DFT results

orthorhombic PrPS (space group Pnma) was studied in the Bethe-Salpeter equation for an X-ray absorption spectrum (on r2SCAN's bands), where its cross-section at the first peak of the P K edge by the Bethe-Salpeter equation equals 0.32 Mb.